Sc(OH)2Cl [P21/m] was studied in r2SCAN+rVV10, where its volume equals 10.3 Å³ per atom.
Within r2SCAN+U and HSE06, triclinic Mn3 O8 Te1 [P1, No. 1] is found to have a strongest infrared line of 511 cm-1, a strongest infrared line's intensity of 1475 km/mol, a total infrared intensity of 11694 km/mol and a highest polar longitudinal frequency of 785 cm-1.
orthorhombic Bi2 Cu1 In1 Se5 [Cmc2₁, No. 36] was studied in r2SCAN+rVV10, where its band centre from the valence band top (filled shells, In 5s) equals -6.44 eV, its electrons per atom (filled shells, In 5p) equals 1.6, its electrons per atom (filled shells, Se 4p) equals 4.6 and its band centre from the valence band top (filled shells, Se 4p) equals -3.14 eV.
the triclinic H1 O8 P2 Rb1 Zn2 (0 0 1) surface [P1̄, No. 2] (H-terminated, with O and PO beneath) was studied in r2SCAN, where its tensile surface stress averaged over directions equals 0.2 N/m.
cubic Fe4 Mo1 Zr1 [F4̄3m, No. 216] was studied in r2SCAN, where its electrons per atom (filled shells, Zr 4d) equals 3.2, its band centre from the Fermi level (filled shells, Zr 4d) equals -2.14 eV, its electrons per atom (filled shells, Mo 4d) equals 5.4, its band centre from the Fermi level (filled shells, Mo 4d) equals -1.77 eV, its electrons per atom (filled shells, Fe 3d) equals 6.7 and its band centre from the Fermi level (filled shells, Fe 3d) equals -2.49 eV.
Within PBEsol, rhombohedral ordered Mg₀.₅Zn₀.₅Se [R3̄m, No. 166] ((0001)-plane biaxial strain: -2%) (remark: without LO-TO splitting) is found to have a top optical phonon of 279 cm⁻¹.
scheelite-type ZrGeO₄(112) grown on cubic CdTe(110) was studied in r2SCAN+rVV10 with HSE06 band edges, where its valence offset (film less substrate) equals -2.95 eV and its conduction offset (film less substrate) equals 1.58 eV.
K2SnI4 [Cmmm] was studied in r2SCAN+rVV10, where its hole mass (along c) equals 1.0 m_e, its hole mass (along b) equals 4.6 m_e and its hole mass (along a) equals 7.0 m_e.